DFT results

formula & symmetry & system & theory & result \\
\hline
tetragonal CaMgIn$_{3}$ & I-4m2, #119 & - & r2SCAN & number of 5s electrons per indium atom in filled states 1.2; E$_{F}$-referenced center of mass of the occupied In 5s partial DOS -6.23 eV; number of 5p electrons per indium atom in filled states 2.7; E$_{F}$-referenced center of mass of the occupied In 5p partial DOS -2.76 eV \\
monoclinic C$_{10}$H$_{8}$I$_{2}$N$_{2}$Zn & C2/c, #15 & - & r2SCAN+rVV10 & mean Bader charge on nitrogen atoms -1.36 e; mean Bader charge on hydrogen atoms 0.10 e; mean Bader charge on zinc atoms 0.98 e; mean Bader charge on carbon atoms 0.20 e; mean Bader charge on iodine atoms -0.54 e \\
monoclinic Ac$_{3}$Ru$_{2}$O$_{10}$ & C2/m, #12 & - & r2SCAN & mean Bader charge on actinium atoms 2.35 e; mean Bader charge on ruthenium atoms 2.08 e; mean Bader charge on oxygen atoms -1.12 e \\
orthorhombic TaIr$_{2}$Ge$_{2}$ & Pnnm, #58 & - & r2SCAN & enthalpy of formation -0.50 eV per atom \\
BiPO4 & P21/m & holes & r2SCAN with spin–orbit coupling & thermopower S with 1e+18 carriers/cm³ at 600 K 683 uV/K; thermopower S with 1e+19 carriers/cm³ at 600 K 485 uV/K; thermopower S with 1e+20 carriers/cm³ at 600 K 294 uV/K; thermopower S with 1e+21 carriers/cm³ at 600 K 141 uV/K \\
triclinic CuCd$_{2}$(PO$_{4}$)$_{2}$ & P-1, #2 & - & r2SCAN & second-order elastic constant C$_{45}$ -5.3 GPa; second-order elastic constant C$_{46}$ -0.1 GPa; second-order elastic constant C$_{56}$ -7.9 GPa \\
tetragonal FeIr$_{2}$Cd$_{3}$ & P4/mmm, #123 & on the lattice of FeIr2Al3 & r2SCAN & ⟨d$_{NN}$⟩ 2.531 Å; average distance from the Cd site to the atoms in its nearest-neighbour shell 2.674 Å \\
monoclinic Ba$_{2}$Mg$_{2}$Pd & C2/c, #15 & - & r2SCAN & barium electric field gradient (V$_{zz}$) -5.28 ×10²¹ V/m²; Ba quadrupolar asymmetry parameter η$_{Q}$ 0.99; absolute value of eQV_zz/h at the barium nucleus 30.1 MHz; highest NQR transition frequency for Ba 17.4 MHz; magnesium electric field gradient (V$_{zz}$) 1.09 ×10²¹ V/m²; Mg quadrupolar asymmetry parameter η$_{Q}$ 0.67 \\
Ti2ZnN & P63/mmc & +3.38% shear strain between [0001] and [11-20] & SevenNet-0 (machine-learned potential) & strain energy 2.481 meV atom⁻¹; shear stress τ 1.797 GPa \\
monoclinic MoPAs & C2/m, #12 & tellurium atom occupying a phosphorus lattice site (Te$_{P}$), 1 in 12 & vdW-DF3-opt2 & DOS within ~0.4 eV of E$_{F}$ 0.362 states/eV per atom \\
tetragonal Pd$_{2}$Cu$_{3}$ & P4/mmm, #123 & - & r2SCAN & imaginary part of the interband dielectric function at 0.5 eV 27; imaginary part of the interband dielectric function at 0.75 eV 34; imaginary part of the interband dielectric function at 1 eV 37; imaginary part of the interband dielectric function at 1.25 eV 31; imaginary part of the interband dielectric function at 1.5 eV 27; imaginary part of the interband dielectric function at 2 eV 17 \\
monoclinic C$_{10}$H$_{16}$BrN$_{3}$ & Cc, #9 & - & r2SCAN+rVV10 & bromine electric field gradient (V$_{zz}$) 4.13 ×10²¹ V/m²; Br quadrupolar asymmetry parameter η$_{Q}$ 0.51; absolute value of eQV_zz/h at the bromine nucleus 30.8 MHz; highest NQR transition frequency for Br 16.1 MHz \\
orthorhombic Cu$_{3}$FeSe$_{2}$S$_{2}$ & Cmm2, #35 & - & BEEF-vdW & DOS within ~0.2 eV of E$_{F}$ 0.388 states/eV per atom; near-E$_{F}$ spin polarization 92.94 %; largest single-site spin moment (m$_{max}$) 2.634 Bohr magnetons \\
orthorhombic BaCu(SeO$_{3}$)$_{2}$ & Pmn2$_{1}$, #31 & - & r2SCAN & B$_{0}$ 44 GPa \\
tetragonal Nb$_{3}$Ru$_{4}$Cu & I4/mmm, #139 & - & r2SCAN & λ 0.50; Σλ_ν/λ for the three lowest phonon branches (ν = 1–3) 15 %; superconducting transition temperature 1.4 K; T$_{c}$ (anisotropic) 2.9 K; McMillan superconducting critical temperature 1.5 K; superconducting transition temperature from the Allen–Dynes formula 1.6 K \\
cubic La$_{3}$CoO & Pm-3m, #221 & - & PBEsol & enthalpy of formation -0.89 eV per atom \\